Simulation summary

With r2SCAN meta-GGA, we obtain for BaGeV2O8 (space group P-3) a gap slope with pressure of 3.7 meV/GPa, a computed gap slope with log volume of -0.14 eV and a hydrostatic bulk modulus of 37.7 GPa. With r²SCAN+rVV10, we obtain for monoclinic Ca4NBr5 (space group C2/m, No. 12) a mean Bader basin volume (Ca) of 13.4 Å³, a mean Bader basin volume (N) of 23.7 Å³ and a mean Bader basin volume (Br) of 37.0 Å³. Calculations on amorphous Sb38Ge20Te23Se19 with r²SCAN+rVV10 (remark: a learned potential made the glass) yield a density of 5.608 g/cm³, a Young's modulus of 27.450 GPa, a mean coordination of 2.897, a mean bond length of 2.733 Å and a formation energy of 0.000 eV/atom. With r2SCAN meta-GGA, we obtain for tetragonal La5Ga2Sb (space group I4/mcm, No. 140) a density of 6.41 g/cm³. With PET-OMat-S (machine-learned potential), we obtain for MoCo2Pt (space group I4/mmm) (at 2.5 GPa) a volume of 12.9 Å³ per atom. With PBEsol + SOC, we obtain for Ti2Ir3In2 (space group R-3m) a plasma energy of 3.2 eV, a root mean square Fermi speed of 0.40 ×10⁶ m/s, a states of both spins at Fermi level of 0.43 per eV per atom, an electron phonon coupling lambda of 0.25, a transport electron phonon coupling of 0.24 and a phonon energy below which half of the transport coupling lies of 14 meV. Calculations on Cs2KHfOF5 (space group I4mm) with SevenNet-l3i5+D3(BJ) (machine-learned potential) yield a formation energy of -3.26 eV per atom. Calculations on tetragonal ScPdPt6 (space group P4/mmm, No. 123) with r2SCAN meta-GGA yield a mean Bader charge (Sc) of 1.72 e, a mean Bader charge (Pd) of 0.15 e and a mean Bader charge (Pt) of -0.31 e.